{"compound": "V2Mg9O12", "space_group": "C2/m", "method": "r²SCAN+U", "unit cell volume (Z = 2) [Å³]": 442.1}
{"compound": "Pt7Pd5La2Sb2", "space_group": "Fmm2", "method": "PET-MAD-S 1.6 (machine-learned potential)", "unit cell volume (64 atoms) [Å³]": 1127}
{"compound": "GaAl4As3Bi2", "space_group": "R3m", "method": "r2SCAN meta-GGA", "unit cell volume (hexagonal axes, Z = 3) [Å³]": 788.8}
{"compound": "InAuTi", "space_group": "P63/mmc", "method": "r2SCAN meta-GGA", "unit cell volume [Å³]": 112.9, "number of formula units Z": 2}
{"compound": "yttrium monoaluminate", "space_group": "R-3c", "method": "DFT-LDA", "unit cell volume (hexagonal axes, 30 atoms) [Å³]": 291.7, "volume per atom [Å³]": 9.722}
{"compound": "Ir4YNa2Si4", "space_group": "I4/mmm", "method": "r2SCAN meta-GGA", "unit cell volume (22 atoms) [Å³]": 390.9, "volume per atom [Å³]": 17.77}
{"compound": "SnGe3C2", "space_group": "P3m1", "method": "DFT (PBEsol)", "unit cell volume [Å³]": 101.0, "number of atoms in the cell": 6}
{"compound": "GaBiO3", "space_group": "Pm", "method": "r2SCAN meta-GGA", "unit cell volume (Z = 1) [Å³]": 65.15, "volume per atom [Å³]": 13.03}